First-principles data

## Al2Ca4O11Si2 (20-1) (C2)
r2SCAN results
surface formation energy: 1.0 J/m^2